First-principles data

* Cl₆MgMnNa [C2/c]: r2SCAN+U energy above the ground-state hull 6 meV per atom, density 2.46 g cm⁻³
* RbS₃Tl [P2₁]: r2SCAN+rVV10 energy above the ground-state hull 63 meV per atom, energy of cohesion 3.07 eV per atom, density 4.28 g cm⁻³, formation energy per atom including spin-orbit coupling -0.579 eV per atom
* ThPuO4 [R-3m]: r2SCAN+U energy above the ground-state hull 12 meV per atom, density 10.73 g cm⁻³
* C₁₅H₁₅FN₄O₄ [P1̄]: r2SCAN+rVV10 energy above the ground-state hull 214 meV per atom, energy of cohesion 5.00 eV per atom, density 1.56 g cm⁻³
* LaAmZr2O7 [Imma]: r²SCAN energy above the ground-state hull 2 meV per atom, energy of cohesion 7.08 eV per atom, density 7.26 g cm⁻³, formation energy per atom including spin-orbit coupling -3.680 eV per atom
* F₆H₈InN₂Na [Fm3̄m]: r²SCAN energy above the ground-state hull 7 meV per atom, energy of cohesion 3.65 eV per atom, density 3.04 g cm⁻³
* YNiNpO6 [P-31c]: r2SCAN+U energy above the ground-state hull 67 meV per atom, density 6.76 g cm⁻³
* Ra2MgMoO6 [Fm-3m]: r²SCAN energy above the ground-state hull 0.0 meV per atom, energy of cohesion 5.52 eV per atom, density 7.97 g cm⁻³, formation energy per atom including spin-orbit coupling -2.791 eV per atom
* ClO₄PbTc [Pmn2₁]: r²SCAN energy above the ground-state hull 0.0 meV per atom, energy of cohesion 4.61 eV per atom, density 5.55 g cm⁻³, formation energy per atom including spin-orbit coupling -1.457 eV per atom
* TlAuBr6 [P-1]: r2SCAN+rVV10 energy above the ground-state hull 33 meV per atom, energy of cohesion 2.22 eV per atom, density 5.74 g cm⁻³, formation energy per atom including spin-orbit coupling -0.335 eV per atom
* Np₃O₁₂Rb₂Ru [P1̄]: r2SCAN+U energy above the ground-state hull 54 meV per atom, density 6.21 g cm⁻³
* BaPdSr₃ [Pc]: r2SCAN+rVV10 energy above the ground-state hull 12 meV per atom, density 3.55 g cm⁻³